Computed values

According to DFT (r2SCAN), Be<sub>2</sub>Na<sub>6</sub>O<sub>5</sub> (space group No. 136) has an electron DOS effective mass of 0.44 mₑ, an effective DOS N<sub>c</sub> (T = 300 K) of 7.4e+18 cm⁻³, an energy difference between the first and second conduction bands of 1.04 eV, a m<sub>h</sub> of 4.0 mₑ, a density of states effective mass of holes of 19 mₑ and an effective DOS N<sub>v</sub> (T = 300 K) of 2.1e+21 cm⁻³.
According to r²SCAN+rVV10, Sr2PaScBi4 (space group P2/m) has a DOS-weighted average of E − E<sub>VBM</sub> over occupied Bi 6s states of -10.23 eV, a per-atom electron population of the occupied Bi(6p) states of 4.1 and a DOS-weighted average of E − E<sub>VBM</sub> over occupied Bi 6p states of -1.69 eV.
According to DFT (r2SCAN), SnV<sub>4</sub>GeC<sub>2</sub> (space group No. 187) has an average net Bader charge per V atom of 1.26 e, an average net Bader charge per Sn atom of -0.61 e, an average net Bader charge per Ge atom of -0.80 e and an average net Bader charge per C atom of -1.81 e.
At the DFT (r2SCAN) level, InRu<sub>2</sub>Nb<sub>2</sub> (space group No. 63) shows an elastic constant C<sub>44</sub> of 76.9 GPa, an elastic constant C<sub>55</sub> of 103 GPa and an elastic constant C<sub>66</sub> of 112 GPa.